Simulation summary

compound, space group, system, method, remark, result
FeRhCo2, No. 123, -, GGA-PBEsol, -, mean density of states in a window of roughly ±0.2 eV centred on E_F 1.465 states/eV per atom; average band velocity magnitude at E_F 2.597 10⁵ m/s; near-E_F spin polarization -13.86 %; Hill-averaged shear modulus G_H 105.2 GPa; isotropic Young's modulus in the Voigt–Reuss–Hill (VRH) scheme 264.9 GPa; C11 284.6 GPa
CuPt-ordered GaAlAs2, No. 160, free holes, r²SCAN with spin–orbit coupling, -, Seebeck coefficient α for a doping density of 1e+18/cm³ at 300 K 462 μV K⁻¹; Seebeck coefficient α for a doping density of 1e+19/cm³ at 300 K 271 μV K⁻¹; Seebeck coefficient α for a doping density of 1e+20/cm³ at 300 K 117 μV K⁻¹; Seebeck coefficient α for a doping density of 1e+21/cm³ at 300 K 45 μV K⁻¹
Hg3AsS4Br, P63mc, on the r2SCAN structure, QSGW with the vertex, -, theoretical direct band gap 3.11 eV
Y2PtSi3, No. 191, "zinc substitutional on silicon (Zn(Si)), 1 in 12", r²SCAN+SOC, -, energy of substitution 0.7 eV
Ti2Pd2GaSb, No. 122, -, r²SCAN shifted to the HSE06 gap, -, static index of refraction (electronic only) 4.59; electronic dielectric constant 21.1; real refractive index (589 nm) 4.97; Δn(λ → ∞) 0.019; optical birefringence at 589 nm 0.035; threshold energy for direct absorption of 1 per micrometer 1.13 eV
Ba2TeS, No. 59, -, r²SCAN+rVV10, -, EFG V_zz (Te) 2.83 ×10²¹ V/m²; (V_xx − V_yy)/V_zz at the Te site 0.46; EFG V_zz (S) 1.42 ×10²¹ V/m²; (V_xx − V_yy)/V_zz at the S site 0.37; S NQCC (absolute value) 2.38 MHz; highest nuclear quadrupole resonance frequency of sulfur 1.22 MHz
W3Os2SiC, Fd-3m, (110) surface, GGA-PBEsol, -, surface energy γ 3.0 J m⁻²
Sr2CuZn4Ga3, No. 115, -, r²SCAN, -, theoretical band gap 0.0 eV
Sc3RuAl3Si2, P-62m, -, r²SCAN, "metallic, and in good metals electrons carry most of the heat", B/G 1.37; longitudinal sound velocity 7.55 km/s; v_t 4.59 km/s; average sound velocity 5.07 km/s; T_Debye 587 K; theoretical minimum κ_L 1.4 W/(m·K)
Ca2SnSbO6, No. 11, Mössbauer hyperfine parameters of 121Sb, r²SCAN, -, Sb isomer shift relative to InSb -1.87 mm/s; Sb quadrupole coupling constant 0.85 mm/s; EFG V_zz (Sb) -1.93 ×10²¹ V/m²; (V_xx − V_yy)/V_zz at the Sb site 0.81
Cd2MgS2Te, No. 44, -, PET-OMAD-S (machine-learned potential), -, V/N 27 Å³ per atom
V3Rh5, Cmmm, -, r²SCAN, -, enthalpy of formation -0.4 eV per atom